Simulation summary

crystal & symmetry & case & functional & remark & result & measured \\
\hline
cubic MnPd6Cu & Fm-3m & - & r2SCAN meta-GGA & - & permittivity at 633 nm (ε1) -9.9; permittivity at 633 nm (ε2) 20 & - \\
Nb14IrPt & Cmmm & - & r2SCAN meta-GGA & - & unscreened plasma energy of free electrons 5.34 eV; least unscreened plasma energy over polarisations 4.79 eV; lowest plasmon 11.36 eV; plasmonic quality −ε1/ε2 at 633 nm 0.42; sunlight absorbed by an opaque piece 30 %; daylight through a 10 nm film 17 % & - \\
P63/mmc Ta2AlC(0001) on P63/mmc Ru(10-10), fit 3 & - & - & r2SCAN+rVV10 & - & work of separation 6.28 J/m²; shortest distance across 2.55 Å; contact potential 0.141 eV & - \\
orthorhombic BiInTe & Pnma & temperature: 600, bands: hse06, carriers: electrons, doping: 19 & strained cells' levels (r2SCAN, without spin-orbit coupling) & - & electrons' deformation potential 3.3 eV & - \\
triclinic ZnIn2TeS3 & P1 & - & HSE06 hybrid DFT & - & electronic permittivity 6.09; refractive index 2.47; birefringence 0.038; reflectance below the gap 0.179; electronic polarisability 27.5 Å³ per formula unit & - \\
orthorhombic SrRhO2 & Cmcm & - & r2SCAN meta-GGA & - & states at the Fermi level 0.25 per eV per atom & - \\
tetragonal LaIrAsO & P4/nmm & - & r2SCAN meta-GGA & - & mean Bader charge (La) 1.99 e; mean Bader charge (Ir) -0.48 e; mean Bader charge (As) -0.16 e; mean Bader charge (O) -1.35 e & - \\
orthorhombic BaSrSiO4 & P212121 & - & r2SCAN meta-GGA & - & distance to the next valence band 0.00 eV & - \\
cubic Y2Pd6B & Fm-3m & - & r2SCAN meta-GGA & - & electrons per atom (filled shells, Y 4d) 1.9; band centre from the Fermi level (filled shells, Y 4d) -3.68 eV; electrons per atom (filled shells, Pd 4d) 9.3; band centre from the Fermi level (filled shells, Pd 4d) -3.82 eV; electrons per atom (filled shells, B 2p) 2.5; band centre from the Fermi level (filled shells, B 2p) -4.74 eV & - \\
orthorhombic FeVO4 & F222 & same cell size and shape as FeNbO4 & r2SCAN+rVV10 & - & computed band gap 0.31 eV & unstrained FeVO4 (phase I, P-1): band gap 2.1 eV \\
tetragonal LaFeNiAs2 & I-4m2 & - & r2SCAN with spin–orbit coupling & - & orbital moments (spins along c, Fe) 0.054 μB; orbital moments (spins along c, Ni) 0.001 μB; orbital moments (spins along [1 −1 0], Ni) 0.006 μB & - \\
I4/mmm Sr3Ti2O7(001) on I-42m Cu2CdSnS4(001) & - & - & r2SCAN+rVV10 & - & work of separation 0.792 J/m²; shortest distance across 1.92 Å; interface dipole -1.97 eV & - \\
orthorhombic YOsH5 & Cmcm & - & r2SCAN meta-GGA & - & cohesive energy with spin-orbit coupling 3.85 eV/atom & - \\
orthorhombic HoCo2In(101) surface & Pmma & Ho-terminated, with Co beneath and, on the other side, Co-terminated, with In beneath & r2SCAN meta-GGA & - & mean surface energy 1.54 J/m²; mean tensile surface stress averaged over directions 1.8 N/m & - \\
monoclinic Zr2Pd2Al & C2/c & - & r2SCAN meta-GGA & - & shear modulus 40.1 GPa; Young's modulus 110 GPa; Poisson ratio 0.37; density 7.76 g/cm³; hydrostatic bulk modulus 143 GPa; universal anisotropy index 0.84 & - \\
Cu2In2O5 & Pna21 & - & r2SCAN meta-GGA & - & largest atomic moment 0.65 μB; magnetisation 0.00 T; lead of parallel spins over the best other order -2 meV per magnetic atom & - \\
monoclinic AuTlI4 & C2/m & under 2 GPa pressure & HSE06 hybrid DFT & - & computed smallest direct gap 0.931 eV; median energy of the optical transitions 3.400 eV & - \\
melt-quenched amorphous 31.5In2O3·38.4SnO2·24.7ZnO·5.5Ga2O3 & - & - & r2SCAN with HSE06's shift & a learned potential made the glass & refractive index at 633 nm 2.099 & - \\
trigonal TiMoReS6 & P3m1 & under 2 GPa pressure & HSE06 hybrid DFT & - & net moment 0.10 μB/atom & - \\
rhombohedral KIn2NpI6 & R3 & - & r2SCAN+rVV10 shifted to the HSE06 gap & - & onset of direct absorption at 1 per μm 3.63 eV; computed onset above band gap 0.73 eV; onset of direct absorption at 10 per μm 4.09 eV; direct absorption at 589 nm 0.00 per μm; efficiency of an ideal solar cell 0.5 μm thick by direct absorption 1.4 % & - \\
triclinic C12H8Cl2N2O5 & P-1 & - & r2SCAN+rVV10 & - & energy above hull 381 meV/atom; cohesive energy 5.02 eV/atom; density 1.80 g/cm³ & - \\
orthorhombic Ta2Nb3Mo & Cmmm & - & r2SCAN meta-GGA & - & electrons per atom (filled shells, Ta 5d) 3.9; band centre from the Fermi level (filled shells, Ta 5d) -1.69 eV; electrons per atom (filled shells, Nb 4d) 4.3; band centre from the Fermi level (filled shells, Nb 4d) -1.82 eV; electrons per atom (filled shells, Mo 4d) 5.3; band centre from the Fermi level (filled shells, Mo 4d) -1.90 eV & - \\
monoclinic SiBr2 & C2/c & - & r2SCAN+rVV10 & - & energy above hull 50 meV/atom; cohesive energy 3.28 eV/atom; density 3.10 g/cm³ & - \\
cubic CaYIn2 & Fm-3m & - & r2SCAN meta-GGA & - & mean Bader charge (Ca) 1.30 e; mean Bader charge (Y) 1.45 e; mean Bader charge (In) -1.38 e & - \\